Simulation summary

When monoclinic ordered MoS₀.₂₅Se₁.₇₅ [Pm] is calculated with r2SCAN+D3(BJ), the unit cell volume (12 atoms) is 241.8 Å³.
When Cs8Sn7MoI8O48 [C2] is calculated with r²SCAN, the unit cell volume is 2680 Å³ and the number of atoms in the cell is 144.
When tetragonal bismuthyl bromide is calculated with r²SCAN, the unit cell volume (Z = 2) is 131.6 Å³.
When hexagonal Au₃TlBi₂ [P6̄m2] is calculated with r²SCAN, the unit cell volume is 155.1 Å³ and the number of formula units Z is 1.
We ran r2SCAN+rVV10 on cubic Cs₂BaCaCl₆ [Fm3̄m] and found that its unit cell volume (40 atoms) is 1434 Å³.
When orthorhombic AgBi₃O₄Br₂ [Amm2] is calculated with SevenNet-0 (machine-learned potential), the unit cell volume (20 atoms) is 401.6 Å³.
We ran CHGNet 0.3.0 (machine-learned potential) on NbMoO5 [P4/nmm] and found that its unit cell volume is 209.6 Å³ and its number of atoms in the cell is 14.
When rhombohedral Sc₄Ru₃Ga [R3̄m] is calculated with SevenNet-l3i5 (machine-learned potential), the unit cell volume (hexagonal axes) is 408.5 Å³ and the number of atoms in the cell is 24.
When triclinic AgIrAu₁₀ [P1̄] is calculated with SevenNet-0 (machine-learned potential), the unit cell volume is 213.2 Å³ and the number of atoms in the cell is 12.
When hexagonal Ge (germanium) [P6₃/mmc] is calculated with PET-MAD-S 1.6 (machine-learned potential), the unit cell volume (4 atoms) is 76.13 Å³.
When monoclinic TlTaSI₄ [C2] is calculated with r2SCAN+rVV10, the unit cell volume (Z = 2) is 498.0 Å³.
When L12 Pd₃Pb is calculated with r²SCAN, the unit cell volume is 67.48 Å³, the number of formula units Z is 1 and the volume per atom is 16.87 Å³.
We ran HSE06 on Li3TeF [Pm-3m] and found that its unit cell volume is 73.13 Å³, its number of formula units Z is 1 and its volume per atom is 14.63 Å³.
When Pb2Ti3O8 [C2/m] is calculated with SevenNet-l3i5 (machine-learned potential), the unit cell volume is 369.2 Å³ and the number of formula units Z is 2.
When K2ZnSiTe4 [I-42m] is calculated with r²SCAN, the unit cell volume (16 atoms) is 514.7 Å³.
We ran r²SCAN on tetragonal Li₃Pd₂H₂ [I4/mmm] and found that its unit cell volume (14 atoms) is 146.7 Å³.